Computed values

Cu$_3$Ge$_2$Nb$_2$O$_{12}$ [P1]
functional: r2SCAN+U
total magnetic moment: 0.00 μB per formula unit

Li2MgSiTe4 [Pc]
functional: r²SCAN
total magnetic moment: 0.00 μB per formula unit

VMn4Ga [C2/m]
functional: r²SCAN
total magnetic moment: 0.00 μB per formula unit

FNTi [P2$_1$/c]
functional: optB86b-vdW
total magnetic moment: 0.00 μB per formula unit

Co-Ag compound CoAg$_5$ [P4/mmm]
functional: GGA-PBEsol
remark: another spin order may be lower
total magnetic moment: 1.75 μB per formula unit

GeMn$_2$Se$_4$ [I$\bar{4}$2m]
functional: GGA-PBEsol
total magnetic moment: 0.00 μB per formula unit

La8Co3 [R-3]
functional: r²SCAN
remark: the magnetic order is undecided
total magnetic moment: 0.70 μB per formula unit

Ni-Be-Zn compound Ni$_3$Be$_2$Zn [Cmmm]
functional: r²SCAN
total magnetic moment: 0.00 μB per formula unit

zinc indium tin nitride ZnInSnN$_3$ [Pnnm]
functional: r²SCAN
total magnetic moment: 0.00 μB per formula unit

zirconium niobium carbide Zr$_4$NbC$_5$ [C2/m]
functional: r²SCAN
total magnetic moment: 0.00 μB per formula unit

hafnium niobium titanium oxide HfNb$_2$TiO$_8$ [Cmm2]
functional: DFT-LDA
total magnetic moment: 0.00 μB per formula unit

Ta-Pd compound Ta$_4$Pd [Fmmm]
functional: r²SCAN
total magnetic moment: 0.00 μB per formula unit

rubidium manganese selenide Rb$_2$MnSe$_2$ [Ibam]
functional: HSE
total magnetic moment: 0.00 μB per formula unit

francium neptunium fluoride Fr$_3$NpF$_6$ [C2/m]
functional: r²SCAN
total magnetic moment: 4.0 μB per formula unit

gadolinium tungsten boride GdWB$_2$ [C2/m]
functional: r²SCAN
total magnetic moment: 7.2 μB per formula unit

barium uranium nitride BaU$_2$N$_4$ [Fd$\bar{3}$m]
functional: r²SCAN
total magnetic moment: 2.00 μB per formula unit

BeCu$_2$GeSe$_4$ [I$\bar{4}$2m]
functional: HSE06+D3
total magnetic moment: 0.00 μB per formula unit

lithium vanadium oxide Li$_5$V$_3$O$_8$ [C2]
functional: r²SCAN
total magnetic moment: 2.00 μB per formula unit

ScTaIr4Pt2 [P4/mmm]
functional: GGA-PBE
total magnetic moment: 0.00 μB per formula unit

Fe-Co compound FeCo$_4$ [P$\bar{3}$m1]
functional: HSE
remark: another spin order may be lower
total magnetic moment: 10.25 μB per formula unit

Mg-Pt-In compound MgPt$_4$In [I4/mmm]
functional: GGA-PBEsol
total magnetic moment: 0.00 μB per formula unit

calcium hafnium selenide CaHfSe$_3$ [Pnma]
functional: r²SCAN
total magnetic moment: 0.00 μB per formula unit

scandium zinc antimonide Sc$_5$Zn$_2$Sb [I4/mcm]
functional: r²SCAN
total magnetic moment: 0.00 μB per formula unit

calcium zinc silicide Ca$_2$ZnSi$_2$ [C2/m]
functional: r²SCAN
total magnetic moment: 0.27 μB per formula unit